According to DFT-PBE, Cd4Fe2Se3Te3 (space group Pm, No. 6) (remark: another spin order may be lower) has a total magnetic moment per formula unit of 7.95 μB. At the rev-vdW-DF2 level, BaBr6Pd (space group P312, No. 149) shows a total spin moment of 0.00 μB per formula unit. At the r²SCAN+rVV10 level, PbSnSr4 (space group P2_1/m, No. 11) shows a net magnetisation per formula unit of 0.00 Bohr magnetons. According to DFT-r2SCAN, CoMgO2 (space group Pmn2_1, No. 31) (remark: not the ground state) has a magnetic moment of 3.0 μB/formula unit. At the r²SCAN+U level, MnNiO12V4 (space group C2, No. 5) shows a magnetic moment of 7.00 μB per formula unit. At the v2-sregTM level, TiCo7 (space group P-6m2) (remark: doubtful) shows a total magnetic moment of 8.72 μB/formula unit. According to DFT-HSE06, CoHf4Zn (space group P4/mmm, No. 123) (remark: another spin order may be lower) has a magnetic moment of 1.01 μB/formula unit. According to DFT-r2SCAN, LiLu2O4Rb (space group R3m, No. 160) has a net moment of 0.00 μB/formula unit. At the DFT-r2SCAN level, Al2Cr3V (space group P4mm, No. 99) shows a net moment per formula unit of 0.39 μB. At the DFT-PBE level, CsKPt (space group Pnma, No. 62) shows a net magnetisation per formula unit of 0.00 Bohr magnetons. According to DFT-r2SCAN, Ga3N2Nb6 (space group P-31m, No. 162) has a net moment of 0.00 μB/formula unit. According to DFT-r2SCAN, SrTl2 (space group P63/mmc) has a total spin moment of 0.00 μB per formula unit.